DFT results

Ba2YbOsO6 in Fm-3m by HSE06 hybrid DFT → computed VBM–CBM gap 1.89 eV
tetragonal Fr2PuO4 in I4/mmm by r2SCAN+U → computed VBM–CBM gap 1.16 eV